Simulation summary

1. PbAs<sub>4</sub>Te<sub>7</sub> (No. 164): r2SCAN+rVV10 ⟨V<sub>Bader</sub>⟩(Pb) 26.6 Å³, ⟨V<sub>Bader</sub>⟩(As) 20.8 Å³, ⟨V<sub>Bader</sub>⟩(Te) 34.1 Å³
2. RbLu<sub>5</sub>Te<sub>8</sub> (No. 12): r2SCAN+rVV10 ⟨V<sub>Bader</sub>⟩(Rb) 33.6 Å³, ⟨V<sub>Bader</sub>⟩(Lu) 15.7 Å³, ⟨V<sub>Bader</sub>⟩(Te) 45.9 Å³
3. Cs<sub>2</sub>PtHgH<sub>6</sub> (No. 164): r2SCAN ⟨V<sub>Bader</sub>⟩(Cs) 40.5 Å³, ⟨V<sub>Bader</sub>⟩(Pt) 20.9 Å³, ⟨V<sub>Bader</sub>⟩(Hg) 49.7 Å³, ⟨V<sub>Bader</sub>⟩(H) 10.6 Å³
4. AgRhS2 (P63/mmc): r2SCAN ⟨V<sub>Bader</sub>⟩(Ag) 24.7 Å³, ⟨V<sub>Bader</sub>⟩(Rh) 13.8 Å³, ⟨V<sub>Bader</sub>⟩(S) 19.4 Å³
5. BaSn<sub>2</sub>Sb<sub>2</sub> (No. 139): r2SCAN+rVV10 ⟨V<sub>Bader</sub>⟩(Ba) 29.7 Å³, ⟨V<sub>Bader</sub>⟩(Sn) 29.1 Å³, ⟨V<sub>Bader</sub>⟩(Sb) 38.0 Å³
6. MgNb<sub>2</sub>Rh<sub>2</sub> (No. 127): r2SCAN ⟨V<sub>Bader</sub>⟩(Mg) 6.8 Å³, ⟨V<sub>Bader</sub>⟩(Nb) 16.2 Å³, ⟨V<sub>Bader</sub>⟩(Rh) 22.6 Å³
7. barium pyroborate (No. 2): r2SCAN ⟨V<sub>Bader</sub>⟩(Ba) 25.5 Å³, ⟨V<sub>Bader</sub>⟩(B) 1.8 Å³, ⟨V<sub>Bader</sub>⟩(O) 17.4 Å³
8. La<sub>2</sub>RhCu (No. 11): r2SCAN ⟨V<sub>Bader</sub>⟩(La) 23.9 Å³, ⟨V<sub>Bader</sub>⟩(Rh) 27.4 Å³, ⟨V<sub>Bader</sub>⟩(Cu) 22.1 Å³
9. Ag<sub>5</sub>Au<sub>2</sub>Bi (No. 71): r2SCAN ⟨V<sub>Bader</sub>⟩(Ag) 17.8 Å³, ⟨V<sub>Bader</sub>⟩(Au) 20.3 Å³, ⟨V<sub>Bader</sub>⟩(Bi) 24.0 Å³
10. Ba<sub>2</sub>RuCuN (No. 123): r2SCAN+rVV10 ⟨V<sub>Bader</sub>⟩(Ba) 26.6 Å³, ⟨V<sub>Bader</sub>⟩(Ru) 26.2 Å³, ⟨V<sub>Bader</sub>⟩(Cu) 29.4 Å³, ⟨V<sub>Bader</sub>⟩(N) 12.8 Å³
11. La<sub>2</sub>BiNF (No. 119): r2SCAN ⟨V<sub>Bader</sub>⟩(La) 21.8 Å³, ⟨V<sub>Bader</sub>⟩(Bi) 47.9 Å³, ⟨V<sub>Bader</sub>⟩(N) 17.1 Å³, ⟨V<sub>Bader</sub>⟩(F) 11.5 Å³
12. C<sub>12</sub>H<sub>11</sub>ClO<sub>4</sub>S (No. 2): r2SCAN+rVV10 ⟨V<sub>Bader</sub>⟩(C) 9.4 Å³, ⟨V<sub>Bader</sub>⟩(H) 6.1 Å³, ⟨V<sub>Bader</sub>⟩(O) 16.0 Å³, ⟨V<sub>Bader</sub>⟩(S) 16.1 Å³, ⟨V<sub>Bader</sub>⟩(Cl) 30.7 Å³
13. VAl<sub>10</sub> (No. 227): r2SCAN ⟨V<sub>Bader</sub>⟩(V) 15.2 Å³, ⟨V<sub>Bader</sub>⟩(Al) 16.9 Å³
14. GeTeCl<sub>2</sub> (No. 52): r2SCAN+rVV10 ⟨V<sub>Bader</sub>⟩(Ge) 15.6 Å³, ⟨V<sub>Bader</sub>⟩(Te) 42.1 Å³, ⟨V<sub>Bader</sub>⟩(Cl) 33.8 Å³
15. alpha-lithium aluminum hexahydride: r2SCAN ⟨V<sub>Bader</sub>⟩(Li) 3.5 Å³, ⟨V<sub>Bader</sub>⟩(Al) 4.4 Å³, ⟨V<sub>Bader</sub>⟩(H) 11.9 Å³
16. NdSm<sub>2</sub>Tb<sub>5</sub> (No. 55): r2SCAN ⟨V<sub>Bader</sub>⟩(Nd) 33.5 Å³, ⟨V<sub>Bader</sub>⟩(Sm) 32.6 Å³, ⟨V<sub>Bader</sub>⟩(Tb) 32.8 Å³